Simulation summary

At the r²SCAN level, Ti5FeSb2 (I4/mcm) shows a density of 6.43 g/cm³, a cohesive energy of 4.59 eV/atom and a states at Fermi level of 0.923 per eV per atom. According to r²SCAN, CaAlGe (P-6m2, no. 187) has a density of 3.41 g/cm³. According to r²SCAN, Ga4As2O9 (P-4n2, no. 118) has a density of 5.28 g/cm³ and a cohesive energy of 4.60 eV/atom. According to r²SCAN, Co66B27Fe7 glass (remark: a learned potential made the glass) has a density of 8.10 g/cm³. According to r2SCAN+rVV10, VMoS4F (P-1, no. 2) has a density of 3.85 g/cm³, an energy above competing phases of 140 meV/atom and a cohesive energy of 4.67 eV/atom. According to r²SCAN, Sc4FeTe (C2/c, no. 15) has a density of 4.57 g/cm³. At the PBE0 level, Ba27O26Te (Fm-3m, no. 225) shows a density of 5.96 g/cm³ and an energy above competing phases of 64 meV/atom. At the HSE level, Be2Si2P3As (P1, no. 1) (P1 configuration, 58% heteroatomic pairs) shows a density of 2.945 g/cm³, a mean distance to the nearest neighbour of 2.187 Å, a lattice constant a of 6.304 Å, a lattice constant b of 6.309 Å and a lattice constant c of 7.276 Å.